Calculated properties

At the r2SCAN+rVV10 level, C5H7ClNO4PZn (P21/c, No. 14) shows an electron mass within layers of 21 m_e, an electron density of states mass of 15 m_e, an effective density of conduction states at 300 K of 1.5e+21 per cm³, a distance to the next conduction band of 0.00 eV, a hole mass of 9.2 m_e and a hole mass within layers of 11 m_e. At the LDA level, Mo4IrRhCo2 (P4/mmm) shows a density of states within about 0.2 eV of the Fermi level of 0.570 states/eV per atom. According to r²SCAN, WNi14Al (P4/mmm, No. 123) has a cohesive energy with spin-orbit coupling of 4.79 eV/atom. According to r2SCAN+rVV10 with HSE06 band edges, N incorporated on the S sublattice (NS) in potassium lanthanum sulfide (KLaS2) (R-3m, No. 166) has a transition level above valence band (+2/+1) of 0.92 eV, a transition level below conduction band (+2/+1) of 2.56 eV, a transition level above valence band (+1/0) of 1.12 eV, a transition level below conduction band (+1/0) of 2.37 eV, a transition level above valence band (0/-1) of 1.26 eV and a transition level below conduction band (0/-1) of 2.22 eV.